DFT results

TiTaMoSi6 in P2 | PET-OMAD-S (machine-learned potential) | unit cell volume: 123.9 Å³ | number of atoms in the cell: 9 | volume per atom: 13.77 Å³
La<sub>8</sub>IrAg<sub>2</sub> in C2/m, no. 12 | r2SCAN meta-GGA | unit cell volume: 681.3 Å³ | number of formula units Z: 2